[SCAN+rVV10] Bi2S2BrI (space group Pmm2): unit cell volume = 195.9 Å³, number of atoms in the cell = 6, volume per atom = 32.66 Å³
[LDA] SrZrO3 (space group P4mm): unit cell volume = 69.15 Å³, number of formula units Z = 1, volume per atom = 13.83 Å³
[rev-vdW-DF2] Ge2As2Te5 (space group P-3m1): volume of the unit cell = 248.7 Å³, number of atoms in the cell = 9
[r2SCAN] WPd3Se5 (space group R3): unit cell volume (hexagonal axes, Z = 3) = 518.2 Å³, volume per atom = 19.19 Å³
[r2SCAN] LaAgO2 (space group R-3m): unit-cell volume (hexagonal axes, Z = 3) = 233.3 Å³
[HSE06] Ga5InN6 (space group P-4m2): unit cell volume (Z = 1) = 143.9 Å³
[MACE-MPA-0 (machine-learned potential)] MoB (space group P-6m2): cell volume V (2 atoms) = 22.63 Å³
[r²SCAN+rVV10] InZnAgSe3 (space group Cm): unit cell volume (12 atoms) = 309.1 Å³
[PBEsol] Be2MgZn2O5 (space group Cm): unit-cell volume = 191.6 Å³, number of atoms in the cell = 20, volume per atom = 9.582 Å³
[r2SCAN] FeTi3C (space group Cmcm): unit-cell volume = 268.8 Å³, number of atoms in the cell = 20
[PET-OMat-S (machine-learned potential)] TiW3N4 (space group P3m1): volume of the conventional unit cell (8 atoms) = 95.88 Å³
[r²SCAN+D4] SbBrCl4 (space group Pmmn): conventional cell volume = 388.8 Å³, number of formula units Z = 2
[r2SCAN] CuPtCa2 (space group P21/m): conventional cell volume = 184.8 Å³, number of atoms in the cell = 8
[PBEsol] Sr2BaGe3O9 (space group P4/mmm): unit cell volume = 170.2 Å³, number of formula units Z = 1
[r²SCAN+rVV10] CdMg2Cs2S4 (space group Ibam): volume of the unit cell = 1009 Å³, number of formula units Z = 4
[r²SCAN+rVV10] C13H15N2O5PS (space group P-1): conventional cell volume = 724.5 Å³, number of formula units Z = 2, volume per atom = 9.790 Å³
[PET-MAD-S 1.6 (machine-learned potential)] MoHfS2TeSe (space group Imm2): volume of the unit cell (Z = 4) = 556.3 Å³
[PBEsol] Ti3W (space group R-3m): unit cell volume (hexagonal axes) = 190.5 Å³, number of formula units Z = 3
[PET-OMAD-S (machine-learned potential)] TaVB4 (space group Immm): cell volume (Z = 2) = 101.0 Å³
[SCAN+rVV10] Ti2Zr2C3N (space group R-3m): unit cell volume (hexagonal axes) = 273.2 Å³, number of atoms in the cell = 24
[r²SCAN+rVV10] LiSr2AgAs2 (space group P-6m2): unit cell volume (6 atoms) = 144.1 Å³, volume per atom = 24.02 Å³
[HSE06] V2HfO4 (space group I41/amd): volume of the unit cell = 290.8 Å³, number of atoms in the cell = 28
[MACE-MPA-0 (machine-learned potential)] SnHfO4 (space group Pnc2): unit-cell volume (12 atoms) = 148.3 Å³, volume per atom = 12.36 Å³
[PBEsol] BaCaAg2Te2F2 (space group P4mm): volume of the conventional unit cell = 176.8 Å³, number of formula units Z = 1
[LDA] NbHfN (space group P4/nmm): unit-cell volume = 81.04 Å³, number of atoms in the cell = 6
[EAM (force field)] L12 PtFe3: conventional cell volume (4 atoms) = 47.73 Å³
[SevenNet-0 (machine-learned potential)] NiAs-type VP (space group P63/mmc): unit cell volume = 53.56 Å³, number of formula units Z = 2
[optB88-vdW] CuNa2Cl3 (space group P-3m1): volume of the unit cell = 122.0 Å³, number of atoms in the cell = 6
[r²SCAN+SOC] GaZn3Mg4 (space group P4/mmm): unit cell volume (Z = 1) = 141.7 Å³
[PBE+D3(BJ)] Janus SnSSe (space group P3m1): unit-cell volume (3 atoms) = 72.15 Å³
[HSE06] TlV5 (space group Cmmm): unit cell volume (Z = 2) = 173.4 Å³
[r²SCAN+rVV10] Zr8Tl2N7 (space group P-3m1): unit-cell volume (Z = 1) = 238.0 Å³, volume per atom = 14.00 Å³